LDA gives Sn2Pb2SSe3 (Pm) a cell volume (8 atoms) of 209.6 Å³.

r2SCAN gives Cs3CuCoO4 (Immm) a cell volume (36 atoms) of 910.4 Å³ and a volume per atom of 25.29 Å³.

r²SCAN+rVV10 gives SnBr4·5H2O (C2/c) a cell volume (80 atoms) of 1070 Å³.

r2SCAN predicts that BiPaMoO6 (P-31c) has a cell volume of 263.0 Å³ and a number of formula units Z of 2.

PBEsol predicts that Ca5Mg4Al (P4/mmm) has a cell volume of 289.9 Å³ and a number of atoms in the cell of 10.

r2SCAN gives La2MgNi (P4/mmm) a cell volume (4 atoms) of 107.4 Å³.

HSE06 predicts that AlAsO4 (I41md) has a cell volume of 213.6 Å³ and a number of formula units Z of 4.

LDA gives LaIrGe3 (I4mm) a cell volume of 193.6 Å³ and a number of formula units Z of 2.

HSE06 predicts that Zr5Ru4In (P4/mmm) has a cell volume of 181.1 Å³ and a number of atoms in the cell of 10.

SevenNet-0 (machine-learned potential) gives Cu2O (Cmcm) (remark: doubtful: it relaxed to a cell whose proportions differ from the given one's by over 8%) a cell volume of 150.6 Å³ and a number of formula units Z of 4.

HSE06+D3(BJ) predicts that moncheite (PtTe2) has a cell volume (3 atoms) of 69.21 Å³.

PBEsol predicts that LuBiO2 (R-3m) has a cell volume (hexagonal axes, Z = 3) of 208.1 Å³.

HSE06 gives CuBe2GaTe4 (I-4) a cell volume of 396.6 Å³, a number of formula units Z of 2 and a volume per atom of 24.79 Å³.

PBE+D3(BJ) predicts that H4MgZnO4 (C2/m) has a cell volume of 161.2 Å³ and a number of formula units Z of 2.

PBEsol gives HfNi2Rh (P4/mmm) a cell volume of 53.08 Å³ and a number of formula units Z of 1.

r2SCAN gives Cs2HgF5 (P4/mmm) a cell volume (Z = 1) of 186.6 Å³ and a volume per atom of 23.33 Å³.

r2SCAN gives beta-CoGa a cell volume of 23.30 Å³ and a number of formula units Z of 1.

PBE gives Hf4NiP (P4/mcc) a cell volume (12 atoms) of 215.0 Å³ and a volume per atom of 17.92 Å³.

r²SCAN+rVV10 gives CsAuSe2S (C2/c) a cell volume (Z = 4) of 602.6 Å³ and a volume per atom of 30.13 Å³.

HSE06 predicts that Sr2Sc2O5 (C2/m) has a cell volume of 266.6 Å³ and a number of atoms in the cell of 18.

HSEsol predicts that ScRh5 (Cmmm) has a cell volume (12 atoms) of 167.4 Å³ and a volume per atom of 13.95 Å³.

r2SCAN gives Cs2SnBr5Cl (I4mm) a cell volume (Z = 2) of 648.6 Å³.

r2SCAN predicts that Ru2RhNiAl4 (P4mm) has a cell volume of 103.3 Å³ and a number of formula units Z of 1.

r²SCAN+rVV10 predicts that Zr2SnS6 (C2/m) has a cell volume of 416.1 Å³ and a number of atoms in the cell of 18.